DFT results

MgNi2O3 in Cmmm; DFT-PBEsol (remark: another spin order may be lower); magnetic moment per formula unit 0.81 μB
Ag2InAlO4 in P2/m; DFT-r2SCAN; magnetic moment 0.00 μB/formula unit
CrRh12Zn3 in P4/mmm; DFT-r2SCAN (remark: other calculations of this phase find no net moment); net magnetic moment 1.45 μB/formula unit
Sr2Mn2O5 in Ama2; r2SCAN+U; total magnetic moment 0.00 μB per formula unit
MgMnNiGa in F-43m; DFT-r2SCAN; total spin moment per formula unit 4.18 μB
Na2Li2Ag2S3 in Cmcm; DFT-PBE; net moment 0.00 μB/formula unit
In4C3H10SF12 in Cm; DFT-r2SCAN; magnetic moment 0.00 μB per formula unit
HoSH in P-6m2; DFT-PBEsol (remark: another spin order may be lower); net magnetic moment 3.95 μB/formula unit
kagome FeSn in P6/mmm; PW91 (remark: not the ground state); total spin moment per formula unit 1.86 μB
GaRuO4 in I41md; r2SCANh; net magnetic moment 0.00 μB per formula unit
LaPd3In2 in P6/mmm; DFT-r2SCAN; net magnetic moment 0.00 μB per formula unit
Tl2MnAlO4 in Imma; DFT-r2SCAN; total magnetic moment 0.00 μB per formula unit